Computed values

[r2SCAN] bismuth magnesium sulfide Bi2MgS4 in C2/m, at 300 K: lattice thermal conductivity κ_L = 2.0 W/m-K, isotopically pure lattice thermal conductivity = 2.0 W/m-K, lattice thermal conductivity κ_L for 100 nm grains = 1.6 W/m-K, phonon thermal diffusivity = 1.2 mm²/s, C_V per unit volume = 1.58 MJ/(m³ K), anharmonic linewidth/frequency (heat-capacity-weighted, %) = 3.5
[r2SCAN] yttrium tungsten oxide Y6WO12 in R-3: stiffness coefficient c15 = 6.8 GPa